Co2 La1 Ru1 [C2/m] / HSE12 (remark: doubtful) / volume of the conventional unit cell (8 atoms) 158.1 Å³
Sc1 Se2 Tl1 [R-3m] / SevenNet-0 (machine-learned potential) / cell volume V (hexagonal axes, 12 atoms) 317.0 Å³
Ba1 O3 Sn2 [C2/c] / r2SCAN / volume of the conventional unit cell (24 atoms) 501.8 Å³ / volume per atom 20.91 Å³
Pt5SiP [P4/mmm] / BLYP / cell volume V (7 atoms) 114.9 Å³
Gd1 Rh2 Si2 [I4/mmm] / PBE0 / volume of the conventional unit cell 162.8 Å³ / number of formula units Z 2
Ga3NSb2 [I-4m2] / PET-OMat-S (machine-learned potential) / unit cell volume 273.0 Å³ / number of formula units Z 2
HfZrTi2O8 [P2] / PBE / volume of the conventional unit cell (12 atoms) 156.4 Å³
Ca7Al10 [R-3m] / r2SCAN / cell volume (hexagonal axes) 1244 Å³ / number of formula units Z 3 / volume per atom 24.39 Å³
Co1 Te2 [P-3m1] / rev-vdW-DF2 / unit cell volume (3 atoms) 67.28 Å³
Br2 F1 Sr1 [I4/mmm] / r2SCAN+rVV10 / unit cell volume (Z = 4) 473.4 Å³ / volume per atom 29.59 Å³
LaFeAsO [P4/nmm] / r2SCAN / unit cell volume (8 atoms) 146.4 Å³ / volume per atom 18.30 Å³
Sc2Ti2O7 [C2/m] / r2SCAN / unit-cell volume 287.5 Å³ / number of atoms in the cell 22
ordered Sn₀.₂₅Si₀.₂₅Ge₀.₅ [P-4m2] / PET-OMAD-S (machine-learned potential) / unit cell volume 98.53 Å³ / number of atoms in the cell 4
Ge1 Sc2 Te1 [P6₃/mmc] / r2SCAN / cell volume (8 atoms) 187.3 Å³
W2Ru5Ir [Amm2] / r2SCAN / conventional cell volume (Z = 2) 225.6 Å³
Nb1 O6 Sc1 Sr2 [C2/m] / HSE06 / cell volume V 261.4 Å³ / number of formula units Z 2
La1 Mn1 O4 [P2₁/c] / r2SCAN+U / unit cell volume 328.6 Å³ / number of formula units Z 4
Hg1 Pb1 Se2 [P4/mmm] / r2SCAN / unit cell volume 216.1 Å³ / number of atoms in the cell 8 / volume per atom 27.02 Å³
CaPt2Ga2 [I4/mmm] / PBEsol / cell volume 187.0 Å³ / number of atoms in the cell 10 / volume per atom 18.70 Å³
H1 K1 [R3m] / PET-OMat-S (machine-learned potential) / unit-cell volume (hexagonal axes) 276.7 Å³ / number of formula units Z 6
Ca1 Pt1 Zn2 [P4/mmm] / BLYP / volume of the conventional unit cell (Z = 1) 77.84 Å³ / volume per atom 19.46 Å³
Cu3 Se2 Tl1 [C2/m] / HSE06 / conventional cell volume 486.7 Å³ / number of atoms in the cell 24
Ir1 Si1 [P2₁3] / r2SCAN / conventional cell volume 106.0 Å³ / number of formula units Z 4 / volume per atom 13.25 Å³
weissbergite (TlSbS₂) / HSE06+D3 / volume of the conventional unit cell 405.9 Å³ / number of formula units Z 4
Ga2 S1 Se1 [P-6m2] / PBE+D3(BJ) / unit cell volume 184.3 Å³ / number of formula units Z 2
Ag1 S2 Y1 [C2/m] / r2SCAN / cell volume 374.0 Å³ / number of atoms in the cell 16
Au3 Cu2 [R-3m] / EAM (force field) / cell volume V (hexagonal axes, Z = 3) 227.1 Å³ / volume per atom 15.14 Å³
BiNbO4 [P2/c] / SevenNet-0+D3(BJ) (machine-learned potential) / unit cell volume 161.3 Å³ / number of atoms in the cell 12
Al1 Cu1 Ta2 [Pmmm] / PBEsol / cell volume 61.90 Å³ / number of atoms in the cell 4 / volume per atom 15.48 Å³
L12 MnNi₃ [Pm-3m] / PBEsol / unit cell volume 43.05 Å³ / number of formula units Z 1
Mg1 O3 Ti1 [P4mm] / r2SCAN+D3(BJ) / volume of the unit cell 61.01 Å³ / number of atoms in the cell 5 / volume per atom 12.20 Å³
Hf1 Mg2 O6 Ti1 [R3] / SevenNet-l3i5 (machine-learned potential) / unit-cell volume (hexagonal axes) 330.6 Å³ / number of formula units Z 3